1. BaNiO2 (Cmcm), interstitial O: r2SCAN with HSE06 band edges emission FWHM at 300 K for hole capture in charge state -2 0.41 eV